{"formula": "Ga0.938Fe0.062As", "sg": "F-43m", "case": "random alloy", "xc": "r2SCAN", "average magnitude of the local Fe spin moment (atomic spheres) [μ_B]": 3.43}